DFT results

When Ti₆Co₁₆Si₇ (Fm-3m) is calculated with DFT (PBE), the volume of the unit cell (Z = 4) is 1366 Å³ and the volume per atom is 11.78 Å³.
When CuWO₄ (copper tungstate) (P2₁/c) is calculated with hybrid DFT (HSE06) (remark: not the ground state), the volume of the unit cell (Z = 2) is 131.9 Å³ and the volume per atom is 10.99 Å³.
When zinc-blende beryllium selenide is calculated with DFT (r2SCAN), the cell volume is 137.6 Å³ and the number of atoms in the cell is 8.
When SiGe (P3m1) is calculated with WC, the unit cell volume is 171.3 Å³ and the number of formula units Z is 4.
When ordered Ga₀.₅Al₀.₅BAs₂ (Amm2) is calculated with DFT (PBEsol), the unit cell volume (16 atoms) is 285.8 Å³.
We ran HISS+SOC on CaB₂Se₄ (Cccm) and found that its volume of the conventional unit cell (28 atoms) is 586.6 Å³ and its volume per atom is 20.95 Å³.
When NaNi₂MnO₆ (C222₁) is calculated with r²SCAN+U, the unit cell volume is 468.8 Å³ and the number of formula units Z is 4.
We ran DFT (r2SCAN) on SrLa2Te2F4 (I4/mmm) and found that its volume of the conventional unit cell (Z = 2) is 382.0 Å³.
When Ti₂FeIr₂CuGa₂ (I222) is calculated with DFT (PBEsol), the volume of the unit cell is 430.3 Å³ and the number of atoms in the cell is 32.
When SnPb₄SeTe₄ (R3m) is calculated with DFT (PBEsol), the unit cell volume (hexagonal axes, Z = 3) is 956.7 Å³.
We ran DFT (r2SCAN) on HfMoC2 (P4/mmm) and found that its cell volume V (Z = 1) is 45.20 Å³.
When Ba2TlTaO6 (Fm-3m) is calculated with HSEsol, the unit-cell volume is 579.3 Å³ and the number of formula units Z is 4.
We ran DFT (PBEsol) on ordered NbAs₀.₅P₀.₅ (Imm2) and found that its volume of the unit cell is 130.7 Å³ and its number of atoms in the cell is 8.
When ReSSe (P-3m1) is calculated with DFT (LDA), the unit-cell volume is 105.2 Å³ and the number of formula units Z is 2.
When Y₆ScInN₈ (P2/m) is calculated with PET-OMat-S (machine-learned potential), the unit cell volume is 225.8 Å³ and the number of formula units Z is 1.
We ran BEEF-vdW on TaPt₂SSe₅ (P3m1) (remark: doubtful: it relaxed to a cell whose proportions differ from the given one's by over 8%) and found that its unit cell volume is 218.7 Å³ and its number of formula units Z is 1.